DFT results

Sr$_4$V$_2$O$_4$(Se$_2$O$_5$)(SeO$_3$)$_4$ (space group Fdd2, no. 43) was studied in MS2, where its formation energy equals -1.84 eV/atom.
ThRu$_2$SiC (space group Cmcm, no. 63) (no spin) was studied in DFT-r2SCAN, where its formation energy equals -0.68 eV/atom.
Within r2SCAN+rVV10, the potassium barium neptunium sulfide K$_3$Ba$_2$NpS$_6$ (space group C2/m, no. 12) is found to have a formation energy of -1.86 eV/atom.
Within optB88-vdW, MoRh8 (space group I4/mmm) (remark: doubtful: it includes the strain energy of another functional's geometry) is found to have a formation energy of -0.13 eV/atom.
Within r2SCAN+rVV10, the potassium barium niobium sulfide KBaNbS$_4$ (space group Pnma, no. 62) is found to have a formation energy of -1.68 eV/atom.
ScMoO4 (space group Pbcn) was studied in r2SCAN+U, where its formation energy equals -2.79 eV/atom.
Within vdW-DF-C09, the lead cadmium selenide PbCdSe$_2$ (space group P$\bar{4}$m2, no. 115) is found to have a formation energy of -0.38 eV/atom.
Within DFT-r2SCAN, RuRh$_6$Pt intermetallic (space group P4/mmm, no. 123) is found to have a formation energy of -0.01 eV/atom.
Within DFT-r2SCAN, Fe$_2$NiPd$_6$ intermetallic (space group Fmmm, no. 69) is found to have a formation energy of -0.16 eV/atom.
CsKCAs$_2$ (space group C2/m, no. 12) (2 + 2 superlattice) was studied in DFT (LDA) (remark: doubtful: it includes the strain energy of another functional's geometry), where its formation energy equals 0.12 eV/atom.
Within DFT-PBEsol, Cu3Ga2 (space group C2/m) is found to have a formation energy of -0.08 eV/atom.
LiBa$_2$Sn$_6$ intermetallic (space group P$\bar{3}$m1, no. 164) was studied in DFT-r2SCAN, where its formation energy equals -0.50 eV/atom.
Within BEEF-vdW, the palladium platinum nickel germanide PdPt$_2$NiGe$_2$ (space group P3m1, no. 156) (remark: doubtful: it includes the strain energy of another functional's geometry) is found to have a formation energy of -0.32 eV/atom.
the barium lead titanium sulfide BaPbTi$_2$S$_6$ (space group P4/mmm, no. 123) (1 + 1 superlattice) was studied in PET-MAD-S 1.6 (machine-learned potential), where its formation energy equals -1.49 eV/atom.
LiCr(CO$_3$)(SO$_4$) (space group P2$_1$, no. 4) was studied in r2SCAN+U, where its formation energy equals -1.85 eV/atom.
Within r2SCAN+rVV10, the barium lead tin selenide BaPb$_2$Sn$_3$Se$_6$ (space group C2/m, no. 12) is found to have a formation energy of -0.81 eV/atom.
Co$_2$Ni$_7$ intermetallic (space group P$\bar{3}$1m, no. 162) was studied in DFT-r2SCAN, where its formation energy equals 0.00 eV/atom.
Hf2FeIr2CoGa2 (space group P-4m2) was studied in DFT-PBEsol, where its formation energy equals -0.61 eV/atom.
rubidium-intercalated graphite (RbC$_8$) was studied in rev-vdW-DF2, where its formation energy equals -0.05 eV/atom. Measurements on it find a formation enthalpy of -48.5 kJ/mol (from graphite and excess metal).
Within DFT-r2SCAN, the lithium scandium fluoride LiScF$_4$ (space group I4$_1$/a, no. 88) is found to have a formation energy of -3.90 eV/atom.
Within optB86b-vdW, Ca3SeC3 (space group Cmmm) is found to have a formation energy of -0.65 eV/atom.
Mg4CdO5 (space group I4/m) was studied in DFT-PBEsol, where its formation energy equals -2.41 eV/atom.
C$_9$H$_4$Cl$_3$IO (space group P$\bar{1}$, no. 2) was studied in r2SCAN+rVV10, where its formation energy equals 0.04 eV/atom.
Within DFT-r2SCAN, LaAuOS (space group Cmme, no. 67) is found to have a formation energy of -2.21 eV/atom.
Within BEEF-vdW, Sb$_5$O$_7$I (space group P2$_1$/c, no. 14) is found to have a formation energy of -1.23 eV/atom.
Within r2SCAN+rVV10, TlCeCdTe3 (space group Cmcm) is found to have a formation energy of -0.99 eV/atom.
Co5RhPt2 (space group I4mm) was studied in DFT-r2SCAN, where its formation energy equals -0.07 eV/atom.
Mg$_3$SeO$_6$ (space group R$\bar{3}$, no. 148) was studied in DFT-r2SCAN, where its formation energy equals -2.12 eV/atom.
Within DFT-r2SCAN, AuSc$_4$Se$_2$S (space group P2/m, no. 10) is found to have a formation energy of -1.61 eV/atom.
ordered Sc$_{0.8}$Ga$_{0.2}$N (space group I4/m, no. 87) was studied in DFT-PBEsol, where its formation energy equals -1.66 eV/atom.
Ti$_3$NbMn$_4$ intermetallic (space group Fmmm, no. 69) was studied in PET-OMat-S (machine-learned potential), where its formation energy equals -0.27 eV/atom.
the magnesium neptunium titanium oxide MgNpTiO$_6$ (space group P4$_2$nm, no. 102) was studied in DFT-r2SCAN, where its formation energy equals -3.12 eV/atom.